| Crystal | Symmetry | Method | Result |
|---|---|---|---|
| Ce2 Cl2 Se1 | R-3m | r²SCAN+rVV10 | E_hull 28 meV atom⁻¹; energy of cohesion 5.11 eV/atom; Fermi-level density of states 0.67 per eV per atom; γ_bare 7.85 mJ/(mol K²); mass per unit volume 5.05 g/cm^3 |
| SrMgZn11 | C2/m | r²SCAN | E_hull 99 meV atom⁻¹; energy of cohesion 1.63 eV/atom; Fermi-level density of states 0.26 per eV per atom; γ_bare 7.9 mJ/(mol K²); mass per unit volume 6.44 g/cm^3 |
| Co1 La2 | R-3m | r²SCAN | E_hull 95 meV atom⁻¹; energy of cohesion 4.16 eV/atom; Fermi-level density of states 1.08 per eV per atom; γ_bare 7.65 mJ/(mol K²); mass per unit volume 6.33 g/cm^3 |
| AuCu3-type YTl3 | - | r²SCAN | E_hull 0.0 meV atom⁻¹; energy of cohesion 2.89 eV/atom; Fermi-level density of states 0.49 per eV per atom; γ_bare 4.60 mJ/(mol K²); mass per unit volume 11.01 g/cm^3; heat of formation with spin-orbit effects included -0.343 eV/atom |
| I8 Pa1 Rb2 | C2/m | r²SCAN+rVV10 | E_hull 84 meV atom⁻¹; energy of cohesion 2.95 eV/atom; Fermi-level density of states 0.31 per eV per atom; γ_bare 8.0 mJ/(mol K²); mass per unit volume 4.13 g/cm^3; heat of formation with spin-orbit effects included -1.124 eV/atom |
| O39 Sr20 Ta8 | P1 | r²SCAN | E_hull 27 meV atom⁻¹; energy of cohesion 6.33 eV/atom; Fermi-level density of states 0.07 per eV per atom; γ_bare 10.7 mJ/(mol K²); mass per unit volume 6.32 g/cm^3; heat of formation with spin-orbit effects included -3.191 eV/atom |
| Zr3NiRhIrAl3 | P-6 | r²SCAN | E_hull 9 meV atom⁻¹; energy of cohesion 5.88 eV/atom; Fermi-level density of states 0.45 per eV per atom; γ_bare 9.54 mJ/(mol K²); mass per unit volume 7.79 g/cm^3; heat of formation with spin-orbit effects included -0.875 eV/atom |
| Ga1 Ni4 Sb12 | Im-3 | r²SCAN | E_hull 83 meV atom⁻¹; energy of cohesion 3.14 eV/atom; Fermi-level density of states 0.55 per eV per atom; γ_bare 21.9 mJ/(mol K²); mass per unit volume 7.47 g/cm^3; heat of formation with spin-orbit effects included -0.077 eV/atom |
| Au6 Cu6 Y1 | Immm | r²SCAN | E_hull 0.0 meV atom⁻¹; energy of cohesion 3.96 eV/atom; Fermi-level density of states 0.32 per eV per atom; γ_bare 9.8 mJ/(mol K²); mass per unit volume 13.55 g/cm^3; heat of formation with spin-orbit effects included -0.274 eV/atom |
| Ag1 Ir1 Mg5 | P4/mmm | r²SCAN | E_hull 63 meV atom⁻¹; energy of cohesion 2.86 eV/atom; Fermi-level density of states 0.34 per eV per atom; γ_bare 5.53 mJ/(mol K²); mass per unit volume 5.11 g/cm^3; heat of formation with spin-orbit effects included -0.199 eV/atom |
| Au1 In2 Te4 | P3m1 | r²SCAN+rVV10 | E_hull 105 meV atom⁻¹; energy of cohesion 2.95 eV/atom; Fermi-level density of states 0.27 per eV per atom; γ_bare 4.48 mJ/(mol K²); mass per unit volume 6.77 g/cm^3; heat of formation with spin-orbit effects included -0.217 eV/atom |
| Ba3 In1 O9 Sb2 | P-3m1 | r²SCAN | E_hull 33 meV atom⁻¹; energy of cohesion 4.94 eV/atom; Fermi-level density of states 0.05 per eV per atom; γ_bare 1.8 mJ/(mol K²); mass per unit volume 6.93 g/cm^3; heat of formation with spin-orbit effects included -2.323 eV/atom |
| Fe2 Pt3 W1 | P4/mmm | r²SCAN | E_hull 17 meV atom⁻¹; energy of cohesion 6.02 eV/atom; Fermi-level density of states 0.47 per eV per atom; γ_bare 6.60 mJ/(mol K²); mass per unit volume 16.98 g/cm^3; heat of formation with spin-orbit effects included -0.282 eV/atom |
| In1 La1 Mg1 | Imma | r²SCAN | E_hull 51 meV atom⁻¹; energy of cohesion 3.17 eV/atom; Fermi-level density of states 0.52 per eV per atom; γ_bare 3.69 mJ/(mol K²); mass per unit volume 5.69 g/cm^3 |
| Ge1 Mo1 Pt2 Si2 | Pmc2_1 | r²SCAN | E_hull 5 meV atom⁻¹; energy of cohesion 5.59 eV/atom; Fermi-level density of states 0.20 per eV per atom; γ_bare 2.76 mJ/(mol K²); mass per unit volume 11.27 g/cm^3; heat of formation with spin-orbit effects included -0.534 eV/atom |
| In1 Mg3 Zn2 | P4/mmm | r²SCAN | E_hull 64 meV atom⁻¹; energy of cohesion 1.83 eV/atom; Fermi-level density of states 0.33 per eV per atom; γ_bare 4.62 mJ/(mol K²); mass per unit volume 4.59 g/cm^3 |
| Al1 Ca2 Cu3 Si4 | P-4m2 | r²SCAN | E_hull 10 meV atom⁻¹; energy of cohesion 4.22 eV/atom; Fermi-level density of states 0.22 per eV per atom; γ_bare 5.3 mJ/(mol K²); mass per unit volume 4.14 g/cm^3 |
| Au2 Ga1 Y1 Zn1 | I-4m2 | r²SCAN | E_hull 36 meV atom⁻¹; energy of cohesion 3.68 eV/atom; Fermi-level density of states 0.43 per eV per atom; γ_bare 5.10 mJ/(mol K²); mass per unit volume 10.54 g/cm^3; heat of formation with spin-orbit effects included -0.648 eV/atom |
| B1 Rh2 | Fdd2 | r²SCAN | E_hull 15 meV atom⁻¹; energy of cohesion 5.99 eV/atom; Fermi-level density of states 0.83 per eV per atom; γ_bare 5.91 mJ/(mol K²); mass per unit volume 10.19 g/cm^3 |
| Ag1 Pt12 Zn3 | P4/mmm | r²SCAN | E_hull 18 meV atom⁻¹; energy of cohesion 4.99 eV/atom; Fermi-level density of states 0.80 per eV per atom; γ_bare 30.1 mJ/(mol K²); mass per unit volume 18.31 g/cm^3; heat of formation with spin-orbit effects included -0.253 eV/atom |
| Ir2 Ni1 Pt1 | Pmm2 | r²SCAN | E_hull 72 meV atom⁻¹; energy of cohesion 6.14 eV/atom; Fermi-level density of states 1.16 per eV per atom; γ_bare 10.92 mJ/(mol K²); mass per unit volume 19.38 g/cm^3; heat of formation with spin-orbit effects included 0.002 eV/atom |
| Cr1 Ga2 Mn1 Pd4 | P4/mmm | r²SCAN | E_hull 25 meV atom⁻¹; energy of cohesion 4.12 eV/atom; Fermi-level density of states 0.35 per eV per atom; γ_bare 6.48 mJ/(mol K²); mass per unit volume 9.56 g/cm^3 |
| Y4Se3S | Cmmm | r²SCAN | E_hull 5 meV atom⁻¹; energy of cohesion 5.46 eV/atom; Fermi-level density of states 0.37 per eV per atom; γ_bare 7.04 mJ/(mol K²); mass per unit volume 5.57 g/cm^3 |
| La1 P2 Sc1 | R-3m | r²SCAN | E_hull 69 meV atom⁻¹; energy of cohesion 5.37 eV/atom; Fermi-level density of states 0.08 per eV per atom; γ_bare 0.80 mJ/(mol K²); mass per unit volume 4.41 g/cm^3 |